antiperovskite MgNi<sub>3</sub>C by revTPSS => cell volume V 53.85 Å³, number of formula units Z 1
PdAgGa<sub>2</sub> [P4/mmm] by WC => unit cell volume 61.79 Å³, number of atoms in the cell 4
ZrMoZn<sub>6</sub> [P4/mmm] by PBEsol => unit cell volume (8 atoms) 121.0 Å³
Y<sub>2</sub>TaIr<sub>4</sub>Ge<sub>3</sub> [P-4m2] by r2SCAN => volume of the unit cell (10 atoms) 181.4 Å³
cesium metaarsenite (CsAsO<sub>2</sub>) [P3<sub>1</sub>21] by SevenNet-0 (machine-learned potential) => cell volume V (Z = 3) 264.9 Å³
L12 TiZn3 [Pm-3m] by MACE-MPA-0 (machine-learned potential) => volume of the conventional unit cell (4 atoms) 60.69 Å³
2H-SnS2 [P-3m1] by PBE+D3(BJ) => unit-cell volume (Z = 1) 67.54 Å³
SnGe [P6<sub>3</sub>mc] by GFN1-xTB (tight binding) => volume of the unit cell 113.2 Å³, number of formula units Z 2
CeZnAsN [P4/nmm] by r2SCAN+rVV10 => unit cell volume (8 atoms) 140.8 Å³
LaAgSb [P6<sub>3</sub>/mmc] by PBEsol => unit-cell volume (Z = 4) 311.8 Å³, volume per atom 25.99 Å³
Mg2CdZn2Se5 [R3m] by PBEsol => unit-cell volume (hexagonal axes) 748.9 Å³, number of formula units Z 3
BaRhSi<sub>2</sub> [Cmcm] by r2SCAN => conventional cell volume (Z = 4) 346.6 Å³
NaSrAlF<sub>6</sub> [P312] by PET-MAD-S 1.6 (machine-learned potential) => conventional cell volume (Z = 1) 125.7 Å³
Cu<sub>3</sub>Sn<sub>4</sub> [P-3m1] by r2SCAN => unit-cell volume 142.1 Å³, number of atoms in the cell 7
Ca<sub>2</sub>Zn<sub>3</sub>O<sub>5</sub> [R3m] by MACE-MPA-0 (machine-learned potential) => cell volume V (hexagonal axes, Z = 3) 439.0 Å³
CuCrF<sub>4</sub> [Cmmm] by PBE => unit cell volume (Z = 2) 153.7 Å³
CsYS<sub>2</sub> [R-3m] by r2SCAN => unit cell volume (hexagonal axes, 12 atoms) 349.9 Å³
Pd<sub>3</sub>Pt<sub>3</sub>Ag<sub>2</sub> [P2/m] by vdW-DF2 => cell volume 141.4 Å³, number of formula units Z 1
RhAl<sub>2</sub> [Fm-3m] by r2SCAN => cell volume 198.0 Å³, number of formula units Z 4
Li2BeCl4 [P-42m] by r2SCANh => unit cell volume 146.8 Å³, number of formula units Z 1
CsPb<sub>2</sub>Ta<sub>3</sub>O<sub>10</sub> [P4/mmm] by HSE06 => unit-cell volume 243.0 Å³, number of formula units Z 1, volume per atom 15.19 Å³
CsKRb<sub>2</sub>Br<sub>4</sub>F<sub>4</sub> [Amm2] by r2SCAN+D4 => volume of the conventional unit cell 647.6 Å³, number of atoms in the cell 24, volume per atom 26.98 Å³
Ba<sub>2</sub>CuBi [Fm-3m] by HSE06 => unit cell volume 585.8 Å³, number of atoms in the cell 16, volume per atom 36.61 Å³
Nb5Pt3 [Cmmm] by HSE03 => volume of the unit cell 266.4 Å³, number of formula units Z 2